Simulation summary

tetragonal SrAu₂F₈ [I4̄, No. 82] / r²SCAN (remark: without LO-TO splitting) / highest optical phonon frequency at Γ 628 cm^-1
trigonal MoAlGe [P3₂12, No. 153], same cell size and shape as MoSiGe / HSE / theoretical E_gap 0.00 eV
cubic Na₆PbI₈ [Fm3̄m, No. 225] / r²SCAN+rVV10 / electron density-of-states effective mass 1.4 mₑ / conduction band effective density of states Nc at 300 K 4.2e+19 cm⁻³ / energy of the next conduction band above the lowest one 0.56 eV / hole effective mass 1.8 mₑ / hole density-of-states effective mass 6.5 mₑ / valence band effective density of states Nv at 300 K 4.2e+20 cm⁻³
hexagonal Y₃CuGeSe₇ [P6₃, No. 173], N atom occupying a Se lattice site (N_Se), 6c site (0.09, 0.57, 0.75), most favorable growth conditions for this defect / r²SCAN with HSE06 band edges (remark: further charges may be stable) / formation energy in the +3 charge state with the Fermi level at the valence band maximum 3.13 eV / formation energy in the +1 charge state with the Fermi level at the valence band maximum 4.00 eV / formation energy in the 0 charge state with the Fermi level at the valence band maximum 3.04 eV / formation energy in the -1 charge state with the Fermi level at the valence band maximum 3.33 eV
tetragonal In₈Se(210) slab [I4/mmm, No. 139] / r²SCAN+rVV10 / E_vac − EF 4.13 eV
tetragonal Tl₂BaPaF₈ [I4̄m2, No. 119] / HSE / theoretical direct band gap 2.83 eV
orthorhombic Pd₂B [Pnnm, No. 58], Au atom occupying a Pd lattice site (Au_Pd), substitution level 1/16 / OFR2 / mean density of states in a window of roughly ±0.4 eV centred on EF 0.264 states/eV per atom
monoclinic CaHOAt [C2/m, No. 12] / AM05 / cell volume per atom 22.2 A^3/atom